First-principles data

formula & symmetry & theory & EFG V_zz (Tl) [×10²¹ V/m²] & asymmetry parameter of the electric field gradient at Tl \\
\hline
monoclinic Tl2Nb3Cl9 & #12 & r2SCAN+rVV10 & 7.33 & 0.89 \\